DFT-r2SCAN predicts that triclinic Ti-Ta-Nb compound Ti4Ta2Nb (P-1) has a ρλ product along the least favorable axis of 14.5 ×10⁻¹⁶ Ω m².

DFT-r2SCAN gives hexagonal In-Ga-Sn compound InGa4Sn (P6/mmm) a ρλ product along the least favorable axis of 12.5 ×10⁻¹⁶ Ω m².

DFT-r2SCAN predicts that trigonal Ti-Mn-Co compound Ti2MnCo3 (P-3m1) has a ρλ product along the least favorable axis of 26.8 ×10⁻¹⁶ Ω m² and a current spin polarization of 65 %.

DFT-r2SCAN gives monoclinic Pd8AsP2 (Cm) a ρλ product along the least favorable axis of 27.1 ×10⁻¹⁶ Ω m².

DFT-r2SCAN predicts that tetragonal Hf-Mn-In compound Hf3Mn2In (P4/mmm) has a ρλ product along the least favorable axis of 86.2 ×10⁻¹⁶ Ω m².

DFT-r2SCAN predicts that orthorhombic La-Cu-Ag compound La6Cu2Ag (Immm) has a ρλ product along the least favorable axis of 34.0 ×10⁻¹⁶ Ω m².

DFT-r2SCAN predicts that triclinic Fe-Ni-Rh compound FeNi3Rh (P1) has a ρλ product along the least favorable axis of 12.4 ×10⁻¹⁶ Ω m² and a current spin polarization of 55 %.

DFT-r2SCAN predicts that Mg2Pd3P (R-3m) has a ρλ product along the least favorable axis of 14.0 ×10⁻¹⁶ Ω m².

DFT-r2SCAN predicts that tetragonal Ti-Pd-Ag compound Ti3Pd12Ag (P4/mmm) has a ρλ product along the least favorable axis of 30.2 ×10⁻¹⁶ Ω m².

DFT-r2SCAN gives tetragonal Y-Zr-Al compound YZr2Al2 (P4/mbm) a ρλ product along the least favorable axis of 26.2 ×10⁻¹⁶ Ω m².

DFT-r2SCAN gives orthorhombic Zr4Ga3Ge (zirconium gallium germanide) (Pmm2) a ρλ product along the least favorable axis of 31.4 ×10⁻¹⁶ Ω m².

DFT-r2SCAN predicts that tetragonal GdOsIrSi2 (gadolinium osmium iridium silicide) (I-4m2) has a ρλ product along the least favorable axis of 22.7 ×10⁻¹⁶ Ω m².

DFT-r2SCAN predicts that Ba2Au6InGa (C2/m) has a ρλ product along the least favorable axis of 34.4 ×10⁻¹⁶ Ω m².

DFT-r2SCAN gives orthorhombic Pd-Zn-Al compound Pd3Zn2Al (Cmmm) a ρλ product along the least favorable axis of 9.96 ×10⁻¹⁶ Ω m².

DFT-r2SCAN predicts that tetragonal Ag-Au compound Ag2Au (I4/mmm) has a ρλ product along the least favorable axis of 10.7 ×10⁻¹⁶ Ω m².

DFT-r2SCAN predicts that Ni6GeSi (P4/mmm) has a ρλ product along the least favorable axis of 13.3 ×10⁻¹⁶ Ω m².